Simulation summary

C16H18O2 (P21/c) | r²SCAN+rVV10 | E_hull: 164 meV/atom | cohesive energy (E_coh): 4.89 eV atom⁻¹ | crystal density: 1.32 g/cm^3
perovskite TlCrO3 | r²SCAN+U | E_hull: 50 meV/atom | crystal density: 9.11 g/cm^3 | heat of formation with spin-orbit effects included: -1.589 eV atom⁻¹
SrCrO3 (P21/m) | r²SCAN+U | E_hull: 36 meV/atom | crystal density: 5.41 g/cm^3
ZnInAlTe2Se2 (C2) | r²SCAN+rVV10 | E_hull: 65 meV/atom | cohesive energy (E_coh): 3.30 eV atom⁻¹ | crystal density: 5.14 g/cm^3 | heat of formation with spin-orbit effects included: -0.655 eV atom⁻¹
C15H10ClNO2 (P-1) | r²SCAN+rVV10 | E_hull: 270 meV/atom | cohesive energy (E_coh): 5.32 eV atom⁻¹ | crystal density: 1.52 g/cm^3
BaAg2SnSe4 (I222) | r²SCAN+rVV10 | E_hull: 0.0 meV/atom | cohesive energy (E_coh): 3.72 eV atom⁻¹ | crystal density: 5.89 g/cm^3 | heat of formation with spin-orbit effects included: -0.862 eV atom⁻¹ [measured: density = 5.88 g/cm³ (orthorhombic, calculated from X-ray cell)]
OsPS (P21/c) | r2SCAN meta-GGA | E_hull: 74 meV/atom | cohesive energy (E_coh): 5.39 eV atom⁻¹ | crystal density: 9.23 g/cm^3 | heat of formation with spin-orbit effects included: -0.552 eV atom⁻¹ [measured: density = 9.24 g/cm³ (arsenopyrite type, 298 K, X-ray density)]
C12H20Ge2O2 (P21/c) | r²SCAN+rVV10 | E_hull: 193 meV/atom | cohesive energy (E_coh): 4.40 eV atom⁻¹ | crystal density: 1.57 g/cm^3